Simulation summary

ZnPt8Pd2 in C2/m, No. 12 was studied in r²SCAN, where its unit cell volume equals 330.4 Å³, its number of formula units Z equals 2 and its volume per atom equals 15.02 Å³. MnCr2HfS6 in R3 was studied in r²SCAN, where its cell volume V (hexagonal axes) equals 557.4 Å³ and its number of formula units Z equals 3. In4AuSb5 in I-4 was studied in r2SCAN+D3(BJ), where its unit cell volume equals 664.9 Å³ and its number of atoms in the cell equals 20. ScKRbSbTe4 in P2/m, No. 10 was studied in GGA-PBEsol, where its cell volume V equals 272.2 Å³, its number of formula units Z equals 1 and its volume per atom equals 34.03 Å³. Li8GeO6 in C2, No. 5 was studied in HSE, where its unit cell volume (30 atoms) equals 269.4 Å³ and its volume per atom equals 8.980 Å³. Ga3AsSb2 in Imm2, No. 44 was studied in LDA, where its unit cell volume (12 atoms) equals 310.2 Å³. Within r²SCAN, CoFeGe2 in P-3m1, No. 164 is found to have a cell volume of 57.28 Å³ and a number of atoms in the cell of 4. Within r²SCAN, Pt4CuS8 in R-3m, No. 166 is found to have a volume of the unit cell (hexagonal axes, Z = 3) of 744.1 Å³. NaTa(BO3)2 in R-3 was studied in r²SCAN, where its conventional cell volume (hexagonal axes) equals 327.9 Å³, its number of atoms in the cell equals 30 and its volume per atom equals 10.93 Å³. Within GGA-PBEsol, Al5Pd3 in Pmmm, No. 47 is found to have a unit cell volume of 115.9 Å³ and a number of formula units Z of 1. Within GGA-PBEsol, Er2Si2O7 in C2/m is found to have a volume of the unit cell of 281.8 Å³ and a number of formula units Z of 2. Nb6Ti3Zr6NaN12S6 in P-62m, No. 189 was studied in r²SCAN, where its cell volume (Z = 1) equals 473.6 Å³ and its volume per atom equals 13.93 Å³.